Computed values

compound & symmetry & method & result \\
\hline
CeCu2SiGe & I4mm & GGA-PBE & unit cell volume (Z = 2) 170.5 Å³ \\
K$_{3}$SbTe$_{3}$ & P2$_{1}$3, #198 & r²SCAN+rVV10 & unit cell volume (Z = 4) 1094 Å³ \\
fluorite-type CoSi$_{2}$ & - & GGA-PBE & unit cell volume 153.8 Å³; number of formula units Z 4; volume per atom 12.82 Å³ \\
YSc2NiCu2Al3 & Amm2 & r²SCAN & unit cell volume 309.2 Å³; number of atoms in the cell 18 \\
NaFe$_{2}$Zn$_{2}$As$_{3}$ & P2/c, #13 & r²SCAN & unit cell volume 304.3 Å³; number of formula units Z 2 \\
Ta$_{2}$Co$_{3}$Ir$_{3}$ & Pmmm, #47 & r²SCAN & unit cell volume (8 atoms) 108.9 Å³; volume per atom 13.61 Å³ \\
TlAlW2O8 & P-3m1 & r²SCAN & unit cell volume 199.1 Å³; number of atoms in the cell 12 \\
SnGeSe$_{2}$ & P4/mmm, #123 & rVV10 & unit cell volume 105.5 Å³; number of formula units Z 1 \\
Nb$_{3}$VCo$_{2}$Si$_{4}$ & C2, #5 & HSE & unit cell volume 269.4 Å³; number of atoms in the cell 20; volume per atom 13.47 Å³ \\
cristobalite SiO$_{2}$ & P4$_{1}$2$_{1}$2, #92 & r²SCAN+rVV10 & unit cell volume (12 atoms) 161.8 Å³ \\
K$_{2}$CdO$_{2}$ & Pbcn, #60 & r²SCAN & unit cell volume 381.4 Å³; number of formula units Z 4; volume per atom 19.07 Å³ \\
Zr$_{3}$Ti$_{2}$Zn & P4/mmm, #123 & BEEF-vdW & unit cell volume (6 atoms) 119.7 Å³ \\